Simulation summary

Within HSEsol, LiBaSrCuO4 in Pmmm, orthorhombic is found to have a cell volume V (Z = 1) of 109.5 Å³.
Within PET-OMat-S (machine-learned potential), Fe6Cu3PdNi2 in P4/mmm is found to have a cell volume V of 144.0 Å³ and a number of atoms in the cell of 12.
Within DFT-HSE06, Ba3Mn2O8 in R-3m, rhombohedral is found to have a cell volume V (hexagonal axes) of 608.4 Å³, a number of formula units Z of 3 and a volume per atom of 15.60 Å³.
Within r2SCAN+U, ZnVP2O7 in P-1 is found to have a cell volume V (22 atoms) of 246.6 Å³ and a volume per atom of 11.21 Å³.
Pb3ZnS2Se2 in I4/mmm, tetragonal was studied in DFT-PBE, where its cell volume V equals 420.8 Å³ and its number of formula units Z equals 2.
TbErCl6 in P-3, trigonal was studied in DFT-r2SCAN, where its cell volume V (16 atoms) equals 386.2 Å³.
Zn2SSe in P3m1 was studied in PBE+D3(BJ), where its cell volume V equals 84.70 Å³ and its number of formula units Z equals 1.
Mn2MoO4 in C2/c, monoclinic was studied in r2SCAN+U+rVV10, where its cell volume V (28 atoms) equals 338.5 Å³.
Within DFT-r2SCAN, Rh4Pb5 in Fmmm, orthorhombic is found to have a cell volume V of 1526 Å³, a number of formula units Z of 8 and a volume per atom of 21.20 Å³.
Within r2SCAN+rVV10, BaSr2S3 in P6_3/mmc, hexagonal is found to have a cell volume V (12 atoms) of 345.4 Å³.
Within r2SCAN+rVV10, Ta8Os in I4/mmm is found to have a cell volume V of 311.9 Å³, a number of atoms in the cell of 18 and a volume per atom of 17.33 Å³.
Within r2SCAN+rVV10, InAlF4 in P4/mbm, tetragonal is found to have a cell volume V of 160.9 Å³ and a number of formula units Z of 2.
Within rev-vdW-DF2, TaWMoN3 in R3, rhombohedral is found to have a cell volume V (hexagonal axes, Z = 3) of 186.8 Å³.
Within DFT (LDA), CaAgP in P6_3/mmc, hexagonal is found to have a cell volume V of 117.9 Å³ and a number of atoms in the cell of 6.
Within DFT-PBEsol, MgRuGe2O6 in C2/m, monoclinic is found to have a cell volume V (Z = 2) of 218.1 Å³.
SnGeSi2O8 in Immm, orthorhombic was studied in DFT-PBEsol, where its cell volume V (24 atoms) equals 223.4 Å³ and its volume per atom equals 9.307 Å³.
TlCa2Mo2ReO12 in P2/c was studied in DFT-r2SCAN, where its cell volume V equals 1042 Å³ and its number of formula units Z equals 4.
MgNiP in P-6m2 was studied in DFT-r2SCAN, where its cell volume V (3 atoms) equals 44.37 Å³ and its volume per atom equals 14.79 Å³.
Within DFT-r2SCAN, Al3V8(BO3)11 in R32, rhombohedral is found to have a cell volume V (hexagonal axes) of 1437 Å³ and a number of formula units Z of 3.
Ra2CaOsO6 in Fm-3m, cubic was studied in DFT-r2SCAN, where its cell volume V (40 atoms) equals 605.6 Å³.
Within DFT-PBE, Hf6NiPd2 in I4/mcm, tetragonal is found to have a cell volume V (36 atoms) of 692.6 Å³.
Within PET-OMat-S (machine-learned potential), rock-salt LaP in Fm-3m is found to have a cell volume V (8 atoms) of 221.7 Å³.
ScMgCd2 in Fm-3m, cubic was studied in DFT-r2SCAN, where its cell volume V (Z = 4) equals 334.4 Å³ and its volume per atom equals 20.90 Å³.
Within DFT-r2SCAN, YRhPtAu in Pmmm, orthorhombic is found to have a cell volume V (4 atoms) of 69.76 Å³.